Simulation summary

Task: estimate the DFT-r2SCAN result for intermetallic Au₃GaAl₂ in #11.
Answer: resistivity times mean free path along worst axis 23.6 ×10⁻¹⁶ Ω m²